Crystal & Space group & Case & Functional & Remark & Result & experiment \\
\hline
monoclinic Ba$_5$O$_2$Sb$_2$ & Cc, No. 9 & - & DFT-r2SCAN & - & optical dielectric constant calculated with r2SCAN 6.83 & - \\
monoclinic HfN$_3$P & C2/c, No. 15 & at 600 K & DFT-r2SCAN & - & cubic force at classical thermal amplitudes (% of harmonic) 17; 100 × τ$_{4ph}$⁻¹/τ$_{total}$⁻¹ for heat-carrying modes 15; coherence contribution to lattice thermal conductivity in percent 16 & - \\
orthorhombic Ag$_5$La$_6$Pt & Cmmm, No. 65 & - & DFT-r2SCAN & metallic, and in good metals electrons carry most of the heat & B/G ratio 3.77; longitudinal sound velocity 3.17 km/s; transverse elastic wave velocity v$_t$ 1.40 km/s; average speed of sound 1.59 km/s; Debye temperature (Θ$_D$) 157 K; glass limit of κ$_{lat}$ 0.37 W/mK & - \\
cubic VZn$_3$ & Fm-3m, No. 225 & - & PBEsol+DMFT & - & largest long-lived d-shell local moment in the paramagnetic state 2.875 μ_B; max. d-shell μ$_{inst}$ 3.284 μ_B & - \\
monoclinic Ag$_2$Au$_2$Bi & C2/m, No. 12 & - & DFT-r2SCAN & - & Ag-site V$_{zz}$ 1.21 ×10²¹ V/m²; Bi-site V$_{zz}$ -15.7 ×10²¹ V/m²; asymmetry parameter of the electric field gradient at Bi 0.18; size of the Bi NMR quadrupolar coupling C$_Q$ 160 MHz; highest ν$_{NQR}$(Bi) 26.6 MHz & - \\
tetragonal LaNbO$_4$ & I4$_1$/a, No. 88 & -1.5% uniaxial strain along [001] & G0W0+BSE & doubtful & binding energy of the first direct exciton 0.897 eV; optical gap (lowest bright exciton) 5.731 eV; BSE refractive index at 589 nm 2.112 & unstrained LaNbO4 (C2/c): refractive index 2.087 (at 589 nm, least principal value) \\
rhombohedral S$_8$Sb$_3$Ta & R-3m, No. 166 & - & r2SCAN+rVV10 & - & ΔE$_f$ -0.47 eV/atom & - \\
hexagonal PdSmZn & P-62m, No. 189 & - & DFT-r2SCAN & - & Drude plasma frequency 3.73 eV; Fermi velocity v$_F$ (rms) 4.00 ×10⁵ m/s; resistivity–mean free path product (ρλ) 15.5 ×10⁻¹⁶ Ω m²; smallest intraband plasma frequency 3.20 eV; largest principal plasma frequency 4.60 eV; best-axis ρλ 10.5 ×10⁻¹⁶ Ω m² & - \\